Computed values

Ti3Zn2Ga4 in C2/m | DFT (r2SCAN) | zinc electric field gradient (Vzz): 2.85 ×10²¹ V/m² | EFG asymmetry parameter η at the Zn site: 0.04 | unsigned quadrupole coupling constant (QCC) of Zn: 8.40 MHz | highest nuclear quadrupole resonance frequency of zinc: 2.52 MHz
a-Zr–Al–O (23.9 at.% Zr, 11.3 at.% Al and 64.8 at.% O) | r²SCAN+rVV10 (remark: a learned potential made the glass; this method failed its lab check; its conductivities tend to be low) | Allen–Feldman thermal conductivity κAF at T = 600 K: 1.26 W/m-K
Sc6PdPt5 in Cmmm | DFT (r2SCAN) | Fermi-level DOS including spin-orbit effects: 0.54 per eV per atom
Ga_Si at the graded SiO2/Si(110) interface, incorporated dose: 1.59x10^14 at/cm2 | DFT (r2SCAN) (remark: includes band bending; an idealized interface; this method failed its lab check) | dopant-induced potential step at the SiO2/Si interface (positive when SiO2 bands rise relative to Si): 0.31 eV
Ca3Pd5Ga2 in P4/mbm | DFT (r2SCAN) | shortest Pd–Ga distance: 2.53 angstrom | shortest Ca–Ga distance: 2.90 angstrom | shortest Ca–Pd distance: 3.01 angstrom
Ag2ZrTeO6 in Fm-3m | DFT (r2SCAN) | ΔE_hull: 36 meV/atom | atomization energy per atom: 4.64 eV per atom | mass per unit volume: 6.98 g/cm3 | formation energy with SOC: -1.553 eV per atom
Ag4ZnAl7 in P-3m1 | DFT (r2SCAN) | real permittivity ε′ at 633 nm: -24 | imaginary part of the dielectric function at 633 nm: 23
Y2RuMg in P4/mmm | revTPSS | density of states within about 0.2 eV of the Fermi energy: 0.682 states/eV per atom | ⟨vF⟩: 3.400 10⁵ m/s
ReCoBe in Imma, (211) surface | DFT (r2SCAN) | work function φ: 4.49 eV
CrSb2S6 in C2/m, calculated at 300 K | r²SCAN+rVV10 | phonon frequency at which cumulative κ_lat reaches 50% of the total: 47 cm-1 | phonon frequency at which cumulative κ_lat reaches 90% of the total: 119 cm-1
BaCu2In3 in P6/mmm | DFT (r2SCAN) | ε2^inter(3 eV): 10 | ε2^inter(5 eV): 5.2
Ti2Co4GaGe in R-3m | DFT (r2SCAN) | unscreened free-carrier plasma energy ħω_p: 2.74 eV | energy of the lowest-lying plasmon: 17.13 eV | solar energy absorption of an opaque layer: 50 % | daylight transmittance of a 10 nm film: 14 % | spectral width of the hyperbolic regime: 0.00 eV | average imaginary part of the interband relative permittivity (800–2500 nm): 14
1T-ZrSe2, native Se interstitial, at the defect's most favorable μ limit | r²SCAN+rVV10 with HSE06 band edges (remark: further charges may be stable) | E_f(q = 0, EF = E_VBM): 1.59 eV | E_f(q = -2, EF = E_VBM): 4.46 eV
NASICON-type NaSn2(PO4)3 in R-3c, Na-on-Sn antisite defect, at the defect's most favorable μ limit | r²SCAN with HSE06 band edges | defect formation enthalpy with the Fermi energy at midgap: 3.69 eV
KGaSiS4 in I-4 | DFT (r2SCAN) | mass per unit volume: 2.521 g/cm3 | mean distance to the closest neighbouring atom: 2.294 angstrom | unit-cell edge length a: 6.518 angstrom | cell length c: 8.222 angstrom | average distance from the Si site to its 4 nearest neighbors: 2.136 angstrom
Ba2BiNiO6 in Fm-3m | hybrid DFT (HSE06) | calculated band gap in one spin channel: 2.04 eV
HgCd7Te8 in F-43m, Te-on-Cd antisite defect, 24g site at (0.0, 0.25, 0.25) | r²SCAN+rVV10 with HSE06 band edges (remark: further charges may be stable) | ε(2+/+) − Ev: 0.19 eV | Ec − ε(2+/+): 1.09 eV | ε(+/0) − Ev: 0.43 eV | Ec − ε(+/0): 0.85 eV
PbPtWO6 in P312 | DFT (r2SCAN) (remark: without LO-TO splitting) | ω_max(Γ): 756 cm-1
SnZrBr6 in R-3, Se substituting for Br, 1 in 24 | DFT (r2SCAN) (remark: doubtful) | cell length c: 19.01 angstrom
Hf3GaC2 in P63/mmc | DFT (r2SCAN) | mass per unit volume: 11.61 g/cm3 | ΔE vs. competing phases: -8 meV/atom | atomization energy per atom: 7.15 eV per atom | density of states at the Fermi level: 0.20 per eV per atom
amorphous silicon boron oxynitride (Si0.69B0.31O1.459N0.257) | r²SCAN+rVV10 (remark: a learned potential made the glass; the cells have voids) | compressional wave velocity: 5.44 km s⁻¹ | shear-wave velocity VS: 3.26 km s⁻¹
BaAuF in Cmcm | r²SCAN+rVV10 | ε2^inter(3 eV): 8.9 | ε2^inter(5 eV): 4.2
RuO2/Ge(111) interface | r²SCAN with HSE06 band edges (remark: this method failed a lab check: a barrier's change between two nitrides or other such compounds on Si or Ge) | barrier height ΦBn: 0.394 eV | barrier height ΦBp: 0.258 eV
Ba2NiPt in R3m | r²SCAN+rVV10 | bulk modulus B: 25 GPa